Computed values

crystal & symmetry & system & method & result \\
\hline
Ti$_2$GeSi & P2$_1$/m, no. 11 & at 600 K & r2SCAN & cubic-to-harmonic force ratio in percent at classical thermal displacements 19; % of heat-carrying phonon scattering from 4ph processes 8; percentage of κ$_{lat}$ carried by phonon coherences 3 \\
Li$_2$EuSiO$_4$ & P3$_1$21, no. 152 & at 600 K & r2SCAN & cubic-to-harmonic force ratio in percent at classical thermal displacements 23; % of heat-carrying phonon scattering from 4ph processes 9; percentage of κ$_{lat}$ carried by phonon coherences 30 \\
pyrite-type SnN$_2$ & - & at 600 K & r2SCAN & cubic-to-harmonic force ratio in percent at classical thermal displacements 17; % of heat-carrying phonon scattering from 4ph processes 5; percentage of κ$_{lat}$ carried by phonon coherences 1 \\
AgAuIn$_2$O$_4$ & P-6m2, no. 187 & at 600 K & r2SCAN & cubic-to-harmonic force ratio in percent at classical thermal displacements 26; % of heat-carrying phonon scattering from 4ph processes 20; percentage of κ$_{lat}$ carried by phonon coherences 3 \\
Bi$_3$Se$_4$ & R-3m, no. 166 & at 300 K & r2SCAN+rVV10 & cubic-to-harmonic force ratio in percent at classical thermal displacements 26; % of heat-carrying phonon scattering from 4ph processes 8; percentage of κ$_{lat}$ carried by phonon coherences 19 \\
Mg$_2$Zn$_3$SeS$_4$ & I-4m2, no. 119 & at 300 K & r2SCAN & cubic-to-harmonic force ratio in percent at classical thermal displacements 20; % of heat-carrying phonon scattering from 4ph processes 13; percentage of κ$_{lat}$ carried by phonon coherences 2 \\
Cu$_2$CdGeTe$_4$ & I-42m, no. 121 & at 300 K & r2SCAN+rVV10 & cubic-to-harmonic force ratio in percent at classical thermal displacements 22; % of heat-carrying phonon scattering from 4ph processes 18; percentage of κ$_{lat}$ carried by phonon coherences 2 \\
Rb2MnF6 & P63mc & at 300 K & r2SCAN+U & cubic-to-harmonic force ratio in percent at classical thermal displacements 20; % of heat-carrying phonon scattering from 4ph processes 26; percentage of κ$_{lat}$ carried by phonon coherences 24 \\
Sr$_2$SnN$_2$ & Cmce, no. 64 & at 600 K & r2SCAN & cubic-to-harmonic force ratio in percent at classical thermal displacements 27; % of heat-carrying phonon scattering from 4ph processes 13; percentage of κ$_{lat}$ carried by phonon coherences 15 \\
Ce$_4$N$_2$Se$_3$ & C2/c, no. 15 & at 300 K & r2SCAN & cubic-to-harmonic force ratio in percent at classical thermal displacements 15; % of heat-carrying phonon scattering from 4ph processes 9; percentage of κ$_{lat}$ carried by phonon coherences 7 \\
CuMg(SeO$_4$)$_2$ & P2$_1$/c, no. 14 & at 300 K & r2SCAN & cubic-to-harmonic force ratio in percent at classical thermal displacements 15; % of heat-carrying phonon scattering from 4ph processes 12; percentage of κ$_{lat}$ carried by phonon coherences 9 \\
K$_4$Al$_3$Si$_3$O$_{12}$ & P-43n, no. 218 & at 300 K & r2SCAN & cubic-to-harmonic force ratio in percent at classical thermal displacements 15; % of heat-carrying phonon scattering from 4ph processes 12; percentage of κ$_{lat}$ carried by phonon coherences 25 \\
AgHg$_2$GaS$_4$ & I-42m, no. 121 & at 300 K & r2SCAN & cubic-to-harmonic force ratio in percent at classical thermal displacements 25; % of heat-carrying phonon scattering from 4ph processes 45; percentage of κ$_{lat}$ carried by phonon coherences 35 \\
Ba$_2$SiTe$_2$S$_2$ & P2$_1$/m, no. 11 & at 300 K & r2SCAN+rVV10 & cubic-to-harmonic force ratio in percent at classical thermal displacements 19; % of heat-carrying phonon scattering from 4ph processes 9; percentage of κ$_{lat}$ carried by phonon coherences 6 \\
Mn$_2$Ga$_5$ & P4/mbm, no. 127 & at 600 K & r2SCAN & cubic-to-harmonic force ratio in percent at classical thermal displacements 29; % of heat-carrying phonon scattering from 4ph processes 19; percentage of κ$_{lat}$ carried by phonon coherences 15 \\
Be2PN3 & Cmc21 & at 300 K & r2SCAN & cubic-to-harmonic force ratio in percent at classical thermal displacements 11; % of heat-carrying phonon scattering from 4ph processes 3; percentage of κ$_{lat}$ carried by phonon coherences 0.00 \\
lithium tungsten oxide (Li$_2$WO$_4$) & R-3, no. 148 & at 600 K & r2SCAN & cubic-to-harmonic force ratio in percent at classical thermal displacements 22; % of heat-carrying phonon scattering from 4ph processes 24; percentage of κ$_{lat}$ carried by phonon coherences 32 \\
CuCr2O4 & I41/amd & at 300 K & r2SCAN+U & cubic-to-harmonic force ratio in percent at classical thermal displacements 15; % of heat-carrying phonon scattering from 4ph processes 12; percentage of κ$_{lat}$ carried by phonon coherences 8 \\
Nb$_3$SBr$_7$ & P3m1, no. 156 & at 600 K & r2SCAN+rVV10 & cubic-to-harmonic force ratio in percent at classical thermal displacements 21; % of heat-carrying phonon scattering from 4ph processes 8; percentage of κ$_{lat}$ carried by phonon coherences 6 \\
KEuSiS$_4$ & P2$_1$, no. 4 & at 300 K & r2SCAN & cubic-to-harmonic force ratio in percent at classical thermal displacements 20; % of heat-carrying phonon scattering from 4ph processes 11; percentage of κ$_{lat}$ carried by phonon coherences 12 \\
La(SO$_4$)Cl & P2$_1$/c, no. 14 & at 300 K & r2SCAN & cubic-to-harmonic force ratio in percent at classical thermal displacements 13 \\
Sc$_2$Se$_2$S & Immm, no. 71 & at 300 K & r2SCAN & cubic-to-harmonic force ratio in percent at classical thermal displacements 18; % of heat-carrying phonon scattering from 4ph processes 7; percentage of κ$_{lat}$ carried by phonon coherences 2 \\
ZnPo & F-43m & at 300 K & r2SCAN+rVV10 & cubic-to-harmonic force ratio in percent at classical thermal displacements 23; % of heat-carrying phonon scattering from 4ph processes 44; percentage of κ$_{lat}$ carried by phonon coherences 1 \\
FeAu3O6 & C2/m & at 600 K & r2SCAN+U & cubic-to-harmonic force ratio in percent at classical thermal displacements 19; % of heat-carrying phonon scattering from 4ph processes 15; percentage of κ$_{lat}$ carried by phonon coherences 4 \\